{"formula": "tetragonal TaNa2CsSe4", "sg": "I-42m", "xc": "MACE-MPA-0 (machine-learned potential)", "elastic constant C44 [GPa]": 8.09, "highest zone-centre vibration of the computed cell [cm⁻¹]": 266.4, "Poisson's ratio (Hill average)": 0.318, "longitudinal speed of sound in a polycrystal [km/s]": 2.675, "transverse speed of sound in a polycrystal [km/s]": 1.383, "elastic Debye temperature [K]": 141.6}
{"formula": "rhombohedral In3Al2P2Bi3", "sg": "R3m", "xc": "MACE-MPA-0 (machine-learned potential)", "elastic constant C44 [GPa]": 11.84, "Poisson's ratio (Hill average)": 0.378, "longitudinal speed of sound in a polycrystal [km/s]": 3.239, "transverse speed of sound in a polycrystal [km/s]": 1.435, "elastic Debye temperature [K]": 153.5}
{"formula": "trigonal Ru2PbO6", "sg": "P-31m", "xc": "PBEsol", "elastic constant C44 [GPa]": 43.35, "Poisson's ratio (Hill average)": 0.304, "longitudinal speed of sound in a polycrystal [km/s]": 4.666, "transverse speed of sound in a polycrystal [km/s]": 2.477, "elastic Debye temperature [K]": 348.7}
{"formula": "RbNa2As", "sg": "R-3m", "xc": "PBEsol", "elastic constant C44 [GPa]": 8.01, "Poisson's ratio (Hill average)": 0.191, "longitudinal speed of sound in a polycrystal [km/s]": 3.021, "transverse speed of sound in a polycrystal [km/s]": 1.867, "elastic Debye temperature [K]": 196.7}
{"formula": "hexagonal BaLiAs", "sg": "P-6m2", "xc": "PET-OMAD-S (machine-learned potential)", "elastic constant C44 [GPa]": 15.98, "Poisson's ratio (Hill average)": 0.255, "longitudinal speed of sound in a polycrystal [km/s]": 3.677, "transverse speed of sound in a polycrystal [km/s]": 2.108, "elastic Debye temperature [K]": 234.4}
{"formula": "tetragonal CuSc2Mg2", "sg": "I4/mmm", "xc": "PET-OMat-S (machine-learned potential)", "elastic constant C44 [GPa]": 46.82, "Poisson's ratio (Hill average)": 0.250, "longitudinal speed of sound in a polycrystal [km/s]": 5.361, "transverse speed of sound in a polycrystal [km/s]": 3.094, "elastic Debye temperature [K]": 371.3}
{"formula": "Mg5Se4Te", "sg": "R3m", "xc": "PET-MAD-S 1.6 (machine-learned potential)", "elastic constant C44 [GPa]": 14.65, "Poisson's ratio (Hill average)": 0.334, "longitudinal speed of sound in a polycrystal [km/s]": 4.441, "transverse speed of sound in a polycrystal [km/s]": 2.216, "elastic Debye temperature [K]": 244.5}
{"formula": "tetragonal In3AgLa", "sg": "I4mm", "xc": "MACE-MPA-0 (machine-learned potential)", "elastic constant C44 [GPa]": 22.93, "Poisson's ratio (Hill average)": 0.350, "longitudinal speed of sound in a polycrystal [km/s]": 3.438, "transverse speed of sound in a polycrystal [km/s]": 1.651, "elastic Debye temperature [K]": 186.4}
{"formula": "cubic GaGd3O", "sg": "Pm-3m", "xc": "HSE06", "remark": "not the ground state", "elastic constant C44 [GPa]": 22.73, "largest spin moment on one atom [μB]": 7.166, "Poisson's ratio (Hill average)": 0.349, "longitudinal speed of sound in a polycrystal [km/s]": 3.655, "transverse speed of sound in a polycrystal [km/s]": 1.759, "elastic Debye temperature [K]": 210.7}
{"formula": "rhombohedral Cu3NiMg2", "sg": "R-3m", "xc": "PET-OMat-S (machine-learned potential)", "elastic constant C44 [GPa]": 40.17, "Poisson's ratio (Hill average)": 0.305, "longitudinal speed of sound in a polycrystal [km/s]": 5.216, "transverse speed of sound in a polycrystal [km/s]": 2.761, "elastic Debye temperature [K]": 380.9}
{"formula": "tetragonal Pd4W", "sg": "I4/mmm", "xc": "HSE06", "elastic constant C44 [GPa]": 99.93, "Poisson's ratio (Hill average)": 0.324, "longitudinal speed of sound in a polycrystal [km/s]": 4.786, "transverse speed of sound in a polycrystal [km/s]": 2.442, "elastic Debye temperature [K]": 330.6}
{"formula": "rhombohedral InGa3BBi5", "sg": "R3m", "xc": "PET-MAD-S 1.6 (machine-learned potential)", "elastic constant C44 [GPa]": 23.56, "Poisson's ratio (Hill average)": 0.262, "longitudinal speed of sound in a polycrystal [km/s]": 3.214, "transverse speed of sound in a polycrystal [km/s]": 1.826, "elastic Debye temperature [K]": 192.4}